Calculated properties

Q: What does r2SCAN+rVV10 give for Nb₂Mo₃O₁₃Cl₂ [Pm, no. 6]?
A: The volume is 15.3 Å³ per atom.

Task: estimate the r²SCAN result for Ca3CoFe8O16 [R3m].
Answer: volume 11.7 Å³ per atom

Task: estimate the r²SCAN result for Ru₂Ga₂Al [I4/mmm, no. 139].
Answer: density 8.94 g/cm³, energy above competing phases 54 meV/atom, cohesive energy 4.87 eV/atom and states at Fermi level 0.34 per eV per atom

Q: What does GGA-PBE give for Na₄Al₃I₁₃ [P4̄3m, no. 215]?
A: The density is 1.56 g/cm³, the energy above competing phases is 48 meV/atom and the cohesive energy is 2.48 eV/atom.

Q: What does r2SCAN+D4 give for ScOI (scandium oxyiodide) [Pmmn, no. 59]?
A: The barrier to sliding is 3.25 meV/Å² and the barrier to sliding, at the harder gap if there are two is 3.25 meV/Å².

Q: What does r²SCAN give for BeZnAl₆As₈ [P3m1, no. 156]?
A: The magnetic moment is 0.00 μB per atom.

Q: What does PBE+D3(BJ) give for a 2D form of I-copper tungsten sulfide (3 layers)?
A: The cleavage energy is 0.44 J/m².

Task: estimate the r2SCANh result for zinc-blende indium phosphide (at 6 GPa).
Answer: calculated smallest direct gap 2.062 eV
Experiment gives InP (F-43m) at ambient pressure a band gap of 1.35 eV (300 K).

Q: What does PBE+D3(BJ) give for a 2D form of HfS₂ (hafnium disulfide) (two layers, turned 180°, S over S)?
A: The binding energy of the two layers is 0.263 J/m².

Q: What does PET-OMAD-S (machine-learned potential) give for bct indium (at 2 GPa)?
A: The bulk modulus is 53 GPa.
Experimentally, In (I4/mmm) at ambient pressure has a bulk modulus of 41 GPa (298 K).

Task: estimate the r²SCAN result for Ca₂Rh₂Sb [C2/c, no. 15].
Answer: density 6.18 g/cm³, cohesive energy 4.28 eV/atom and states at Fermi level 0.25 per eV per atom

Q: What does r²SCAN give for Ba2ThHfO6 [I4/m]?
A: The volume is 16.4 Å³ per atom.

Task: estimate the r²SCAN result for YBiMn₂O₆ [Pmc2₁, no. 26].
Answer: magnetic moment 0.00 μB per atom

Task: estimate the r2SCAN+rVV10 result for CdGeP₂S₆ [Pc, no. 7].
Answer: density 3.46 g/cm³, energy above competing phases 65 meV/atom and cohesive energy 3.46 eV/atom

Task: estimate the LDA result for Sb₆Te₅Se [P3m1, no. 156].
Answer: formation energy -0.12 eV per atom

Task: estimate the GGA-PBE result for cubic double perovskite barium magnesium tungstate.
Answer: calculated band gap 2.84 eV